Hf$_8$C$_3$N$_2$ (space group C2/m) by r2SCAN meta-GGA → cell volume (Z = 2) 385.3 Å³
ZrCd$_3$ (space group Pm-3m) by MACE-MPA-0 (machine-learned potential) → cell volume (Z = 1) 86.47 Å³, volume per atom 21.62 Å³
TiMoAl6 (space group P4/mmm) by DFT (PBEsol) → cell volume (8 atoms) 120.6 Å³, volume per atom 15.07 Å³
CsLi$_3$Zn$_2$Se$_4$ (space group Imm2) by r2SCAN meta-GGA → cell volume 467.0 Å³, number of formula units Z 2
Y$_3$RhZn$_2$ (space group P4/mmm) by r2SCAN meta-GGA → cell volume (Z = 1) 130.3 Å³, volume per atom 21.71 Å³
Pt$_5$Cu$_2$Al$_7$ (space group Cmmm) by BEEF-vdW → cell volume (Z = 2) 405.3 Å³
SiO2 (space group P21/c) by r2SCAN+rVV10 → cell volume 319.1 Å³, number of atoms in the cell 24
Na$_2$CaGeO$_4$ (space group I-42m) by r2SCAN meta-GGA → cell volume 237.0 Å³, number of atoms in the cell 16
CsGaTe$_2$ (space group C2/c) by PET-OMat-S+D3(BJ) (machine-learned potential) → cell volume (16 atoms) 635.1 Å³
CuNiO$_2$ (space group C2/m) by r2SCAN+U → cell volume (8 atoms) 77.04 Å³
InGaAlBAs$_2$N$_2$ (space group P1) by HISS → cell volume 124.8 Å³, number of formula units Z 1
B$_5$N$_2$PAs$_2$ (space group R3m) by r2SCAN meta-GGA → cell volume (hexagonal axes, 30 atoms) 304.8 Å³
MnZn$_3$ (space group P4/mmm) by DFT (PBE) → cell volume (4 atoms) 55.77 Å³
CuGaO$_2$ (space group Pna2$_1$) by DFT (PBEsol) → cell volume (16 atoms) 186.6 Å³
hcp Lu by PET-OMat-S (machine-learned potential) → cell volume 59.02 Å³, number of atoms in the cell 2, volume per atom 29.51 Å³
Cs$_3$AgCa$_2$Cl$_9$ (space group P-3m1) by r2SCAN+rVV10 → cell volume 445.5 Å³, number of atoms in the cell 15, volume per atom 29.70 Å³
CdFe$_2$O$_4$ (space group I4$_1$/amd) by PET-OMat-S (machine-learned potential) (remark: doubtful) → cell volume (Z = 4) 344.6 Å³
Al$_8$P$_7$As (space group Cm) by PET-OMAD-S (machine-learned potential) → cell volume 682.2 Å³, number of formula units Z 2
K2FeIO6 (space group R-3m) by r2SCAN meta-GGA → cell volume (hexagonal axes) 1155 Å³, number of formula units Z 9
Li3AgLu4S8 (space group P-3m1) by DFT-LDA → cell volume (Z = 1) 296.3 Å³
GaRuNbO6 (space group P-1) by r2SCAN meta-GGA → cell volume 773.3 Å³, number of formula units Z 8
HfNbTi$_2$Si$_4$ (space group Pmm2) by PET-MAD-S 1.6 (machine-learned potential) → cell volume (Z = 1) 125.9 Å³, volume per atom 15.74 Å³
Ta$_5$Mo (space group Cmmm) by r2SCAN meta-GGA → cell volume 211.1 Å³, number of formula units Z 2
CoAgZn$_2$ (space group P4/mmm) by PW91 → cell volume 55.19 Å³, number of atoms in the cell 4
Ni$_5$GaP (space group P4/mmm) by DFT (PBEsol) → cell volume 78.18 Å³, number of formula units Z 1
GeBi2SeTe3 (space group R3m) by rev-vdW-DF2 → cell volume (hexagonal axes) 635.3 Å³, number of atoms in the cell 21, volume per atom 30.25 Å³
Ba$_2$InCrTe$_5$ (space group Cmc2$_1$) by r2SCAN+rVV10 → cell volume (Z = 4) 1237 Å³, volume per atom 34.35 Å³
ZrPd2In5 (space group I4/mmm) by PET-OMat-S (machine-learned potential) → cell volume 329.9 Å³, number of atoms in the cell 16
RbTl$_2$CaCl$_5$ (space group Immm) by r2SCAN+rVV10 → cell volume (18 atoms) 583.4 Å³
CuPt-ordered Ga$_2$SbAs by DFT-LDA → cell volume (hexagonal axes) 300.2 Å³, number of formula units Z 3, volume per atom 25.02 Å³
CdAs$_2$ (space group P-3m1) by DFT (PBEsol) → cell volume 63.79 Å³, number of atoms in the cell 3, volume per atom 21.26 Å³
LiMg$_6$ScO$_8$ (space group P4/mmm) by r2SCAN meta-GGA → cell volume (Z = 1) 149.8 Å³